Calculated properties

K3DyBi2Se6 in C2/m / r2SCAN+rVV10 shifted to the HSE06 gap / refractive index extrapolated to infinite wavelength 2.72 / electronic contribution to the dielectric constant 7.38 / index of refraction n for 589 nm light 3.04 / optical anisotropy Δn in the long-wavelength limit 0.264 / optical anisotropy Δn (589 nm) 0.415 / photon energy at which the direct absorption coefficient reaches 1 μm⁻¹ 2.94 eV
C11H11NO5Zn in P2_1 / r2SCAN+rVV10 shifted to the HSE06 gap / refractive index extrapolated to infinite wavelength 1.68 / electronic contribution to the dielectric constant 2.83 / index of refraction n for 589 nm light 1.71 / optical anisotropy Δn in the long-wavelength limit 0.174 / optical anisotropy Δn (589 nm) 0.196 / Abbe number Vd 31
Sr2NF in Fd-3m / r2SCAN shifted to the HSE06 gap / refractive index extrapolated to infinite wavelength 2.06 / electronic contribution to the dielectric constant 4.23 / index of refraction n for 589 nm light 2.20 / photon energy at which the direct absorption coefficient reaches 1 μm⁻¹ 2.55 eV / computed onset energy in excess of the band gap Eg 0.09 eV / photon energy at which the direct absorption coefficient reaches 10 μm⁻¹ 3.13 eV
Ra2SmBiO6 in Fm-3m / r2SCAN shifted to the HSE06 gap (remark: 4f levels left out) / refractive index extrapolated to infinite wavelength 2.04 / electronic contribution to the dielectric constant 4.17 / index of refraction n for 589 nm light 2.10 / Abbe number Vd 26 / photon energy at which the direct absorption coefficient reaches 1 μm⁻¹ 4.17 eV / computed onset energy in excess of the band gap Eg 0.47 eV
Sr2YMn2GaO7 in Ima2 / r2SCAN+U shifted to the HSE06 gap / refractive index extrapolated to infinite wavelength 1.93 / electronic contribution to the dielectric constant 3.72 / index of refraction n for 589 nm light 1.98 / optical anisotropy Δn in the long-wavelength limit 0.053 / optical anisotropy Δn (589 nm) 0.063 / photon energy at which the direct absorption coefficient reaches 1 μm⁻¹ 3.57 eV
CuMg2InS4 in I-42m / r2SCAN shifted to the HSE06 gap / refractive index extrapolated to infinite wavelength 2.25 / electronic contribution to the dielectric constant 5.05 / index of refraction n for 589 nm light 2.41 / optical anisotropy Δn in the long-wavelength limit 0.071 / optical anisotropy Δn (589 nm) 0.116 / photon energy at which the direct absorption coefficient reaches 1 μm⁻¹ 2.44 eV